DFT results

According to a dielectric-dependent hybrid + spin-orbit coupling, LaGaO3/PbTiO3 on SrTiO3(001) has a valence band discontinuity ΔEv (positive if higher in the first layer) of -1.178 eV, a theoretical energy gap of the first layer of 5.777 eV and a theoretical energy gap of the second layer of 2.410 eV. At the r2SCAN level, Zr2AgGa3 (space group Cm) shows an intensity reflection coefficient at 450 nm of 50 %, an intensity reflection coefficient at 550 nm of 49 %, an intensity reflection coefficient at 633 nm of 50 % and an intensity reflection coefficient at 650 nm of 51 %. At the r2SCAN level, Mg7Sn8GeF48 (space group R-3) shows a bulk modulus K of 21 GPa. According to r2SCAN+SOC, WRh3 (10-10) (space group P63/mmc) (14.1 Å thick film) has a density of states within about 0.2 eV of the Fermi energy of 0.816 states/eV per atom. At the SCAN+rVV10 level, HfMoS4 (space group Pm) shows a volume per atom of 19.6 Å³ per atom. According to r2SCAN, RhAsS (space group Pca21) (remark: signs depend on the cell's orientation) has an optical-phonon contribution to the Pockels tensor element r33 of 0.30 pm/V, an optical-phonon contribution to the Pockels tensor element r42 of 0.03 pm/V, an optical-phonon contribution to the Pockels tensor element r23 of 0.01 pm/V, an optical-phonon contribution to the Pockels tensor element r13 of 0.02 pm/V and an optical-phonon contribution to the Pockels tensor element r51 of 0.04 pm/V. At the r2SCAN level, Ti2W (space group I4/mmm) shows an Im ε_inter at ħω = 3 eV of 17 and an Im ε_inter at ħω = 5 eV of 14. At the r2SCAN+D3(BJ) level, a 2D sheet of SbAt3 (space group R-3) (1 monolayer) shows an energy of cleavage of 0.22 J m⁻².